Computed values

formula  space group  method  result
Mg3Ti5C2O4  R-3m  r2SCAN meta-GGA  volume of the unit cell (hexagonal axes, 42 atoms) 459.1 Å³
Ca4Ni3C5  C2/m  r2SCAN meta-GGA  unit cell volume (Z = 2) 371.5 Å³
SrAl2ZrO6  P4/mmm  r2SCAN meta-GGA  unit cell volume 100.1 Å³; number of atoms in the cell 10; volume per atom 10.01 Å³
modified spinel dimagnesium silicate  -  r2SCAN meta-GGA  volume of the unit cell 535.4 Å³; number of atoms in the cell 56
InGaAlAs3  Cm  GFN1-xTB (tight binding)  unit cell volume 282.5 Å³; number of formula units Z 2
rubidium orthophosphate  P213  r2SCAN meta-GGA  volume of the unit cell (Z = 4) 598.7 Å³; volume per atom 18.71 Å³
MnAu3  I4/mmm  r2SCAN meta-GGA  conventional cell volume 271.7 Å³; number of formula units Z 4
NiAs-type NiTe  P63/mmc  DFT (PBEsol)  cell volume (4 atoms) 70.76 Å³
Ca4Sc6O13  I-43m  TM  unit cell volume (Z = 2) 833.6 Å³
boron antimonide  F-43m  DFT (PBEsol)  unit cell volume 141.6 Å³; number of atoms in the cell 8
Fe3Al2  Fdd2  DFT (PBEsol)  volume of the conventional unit cell (40 atoms) 482.9 Å³
Ga4InAsP4  C2  MACE-MPA-0 (machine-learned potential)  conventional cell volume 451.4 Å³; number of formula units Z 2; volume per atom 22.57 Å³